According to r2SCAN meta-GGA, tetragonal La₂Pt₄Zn₃Al (P-4m2) has a cell volume of 192.4 Å³ and a number of atoms in the cell of 10.
According to r2SCAN meta-GGA, rhombohedral BaNbP₂ (R-3m) has a cell volume V (hexagonal axes) of 271.0 Å³, a number of atoms in the cell of 12 and a volume per atom of 22.58 Å³.
At the r2SCAN meta-GGA level, monoclinic ZnSnO₃ (C2) shows a cell volume (Z = 2) of 166.7 Å³.
At the r2SCAN meta-GGA level, tetragonal Ni₅Zn₄ (I4/mmm) shows a volume of the unit cell (Z = 2) of 208.8 Å³.
At the PBE+D3(BJ) level, Al2SeS (P-6m2) shows a unit-cell volume of 183.8 Å³ and a number of formula units Z of 2.
According to r2SCAN meta-GGA, Rb3Na2ReO6 (C2/m) has a volume of the conventional unit cell (Z = 2) of 422.9 Å³.
According to r2SCAN meta-GGA, Cs3CuBr2F3 (P-1) has a cell volume (18 atoms) of 556.6 Å³.
According to r2SCAN meta-GGA, monoclinic RbKTl₂Cl₄ (P2/m) has a volume of the unit cell of 268.4 Å³ and a number of atoms in the cell of 8.
According to r2SCAN meta-GGA, tetragonal SrAlSi (I4₁md) has a unit-cell volume of 292.3 Å³, a number of atoms in the cell of 12 and a volume per atom of 24.36 Å³.
According to r2SCAN meta-GGA, perovskite NaMgH₃ has a volume of the unit cell of 219.4 Å³, a number of atoms in the cell of 20 and a volume per atom of 10.97 Å³.
At the HSE06 hybrid DFT level, tetragonal ZrZnGa₂ (P4/mmm) shows a cell volume of 66.63 Å³ and a number of formula units Z of 1.
At the r2SCAN meta-GGA level, V4CN3 (Pmm2) shows a unit cell volume of 69.17 Å³, a number of atoms in the cell of 8 and a volume per atom of 8.646 Å³.